KSrBe2(BO3)2F (space group P63/m) / r²SCAN / average on-site IFC (K): 51 N/m / average on-site IFC (Sr): 119 N/m / average on-site IFC (Be): 263 N/m / average on-site IFC (B): 643 N/m / average on-site IFC (O): 359 N/m / average on-site IFC (F): 119 N/m
CdCrF6 (space group R-3) / r2SCAN+U / average on-site IFC (Cd): 150 N/m / average on-site IFC (Cr): 589 N/m / average on-site IFC (F): 131 N/m
Tb<sub>7</sub>CoI<sub>12</sub> (space group No. 148) / r2SCAN+rVV10 / average on-site IFC (Tb): 113 N/m / average on-site IFC (Co): 208 N/m / average on-site IFC (I): 53 N/m
Pt3CrO8 (space group P63mc) / r²SCAN / average on-site IFC (Pt): 684 N/m / average on-site IFC (Cr): 295 N/m / average on-site IFC (O): 254 N/m
CoZrBr<sub>6</sub> (space group No. 15) / r2SCAN+U+rVV10 / average on-site IFC (Co): 77 N/m / average on-site IFC (Zr): 181 N/m / average on-site IFC (Br): 76 N/m
bismuth magnesium titanate (space group No. 1) / r²SCAN / average on-site IFC (Bi): 201 N/m / average on-site IFC (Mg): 192 N/m / average on-site IFC (Ti): 440 N/m / average on-site IFC (O): 183 N/m
BaYSi<sub>4</sub>N<sub>7</sub> (space group No. 186) / r²SCAN / average on-site IFC (Ba): 121 N/m / average on-site IFC (Y): 242 N/m / average on-site IFC (Si): 522 N/m / average on-site IFC (N): 351 N/m
CaCuMg<sub>30</sub>O<sub>32</sub> (space group No. 123) / r²SCAN / average on-site IFC (Ca): 269 N/m / average on-site IFC (Cu): 196 N/m / average on-site IFC (Mg): 188 N/m / average on-site IFC (O): 196 N/m